Computed values

r²SCAN gives monoclinic TiSnF6 (space group C2) a net spin moment of 0.00 μB/atom.
r²SCAN predicts that monoclinic ordered Mg0.5Zn2.5Be2S5 (space group Cm) has a shear modulus μ of 43 GPa and a Young's modulus (Y) of 109 GPa.
r²SCAN with spin–orbit coupling predicts that holes in monoclinic C12H24CaCl2N6O7 (space group C2) has a thermoelectric power (TEP) at 900 K with doping of 1e+18 per cubic centimetre of 762 uV/K, a thermoelectric power (TEP) at 900 K with doping of 1e+19 per cubic centimetre of 564 uV/K, a thermoelectric power (TEP) at 900 K with doping of 1e+20 per cubic centimetre of 364 uV/K and a thermoelectric power (TEP) at 900 K with doping of 1e+21 per cubic centimetre of 156 uV/K.
PBEsol gives cubic PdZn (space group P213) a room-temperature resistivity of 15.7 micro-ohm cm.
r²SCAN with HSE06 band edges predicts that C incorporated on the N sublattice in rhombohedral SrCaNF (space group R3m) (remark: further charges may be stable) has a 0–0 transition energy for hole capture starting from charge state -1 of 2.01 eV, a lattice relaxation energy for hole capture by the -1 charge state of 0.90 eV, a mean phonon energy ħω for hole capture at q = -1 of 29 meV, a lower-bound estimate of the Huang–Rhys parameter S for hole trapping in charge state -1 of 31.3, a ΔE_b (classical, nonradiative hole capture, q = -1) of 0.35 eV and an emission maximum assuming radiative hole capture by a center of charge -1 of 1.12 eV.
r²SCAN+U+rVV10 gives cubic nickel(IV) oxide (NiO2) (space group Fd-3m) a shear modulus μ of 73 GPa and a Young's modulus (Y) of 185 GPa.
r²SCAN+rVV10 gives monoclinic NaPr2RuO6 (space group P21/c) a D_calc of 6.45 g cm⁻³ and a formation energy with respect to competing phases of -43 meV/atom.
r²SCAN+rVV10 gives orthorhombic BaZnOS(010) with a 413 MAX phase AlTi4N3(0001) overlayer (remark: this method failed a lab check: work of separation) an ideal work of separation (W_sep) of 1.82 J m-2.
r²SCAN with spin–orbit coupling predicts that electrons in orthorhombic Li7Ge2 (space group Cmmm) (remark: The undoped crystal's own electrons and holes change the coefficient by 10 μV/K or more up to 10²¹ per cm³ at 300 K, up to 10²¹ at 600 K and up to 10²¹ at 900 K, and the second set's often at heavier doping and lower temperature too. Those values hang on the overlap, and on giving electrons and holes the same relaxation time. r2SCAN can close a real gap. HSE06 gives these bands no gap) has a maximum PF/τ at 300 K of 0.29 ×10¹⁰ W/(m K² s), a maximum PF/τ at 600 K of 1.1 ×10¹⁰ W/(m K² s) and a maximum PF/τ at 900 K of 1.4 ×10¹⁰ W/(m K² s).
rVV10 predicts that Sn2S3 (space group P-3m1) has a lowest zone-center optical phonon frequency (negative if imaginary) of -44.16 cm⁻¹.
r²SCAN gives tetragonal Fe5Ga2Si (space group I4/mmm) a volume of 12.2 Å^3/atom.
r²SCAN predicts that monoclinic LaSc2Co (space group C2/m) has a largest on-site spin moment (sphere-integrated) of 1.03 μ_B.
r²SCAN gives BaPtH4 (space group Immm) an effective mass of electrons along the crystallographic a axis of 0.23 m_e, an electron effective mass along the b axis of 0.37 m_e and an electron effective mass along [001] of 0.67 m_e.
HSE06 gives monoclinic ordered GeTe0.5S0.5 (space group P21/m) a ΔH_f of -0.09 eV atom⁻¹.
r²SCAN predicts that monoclinic Rb3K2OsO6 (space group C2/m) has a calculated band gap of 0.15 eV.
r²SCAN gives orthorhombic HoCoC2 (space group Amm2) a stiffness matrix element C44 of 152 GPa, a stiffness matrix element C55 of 89.8 GPa and a stiffness matrix element C66 of 90.1 GPa.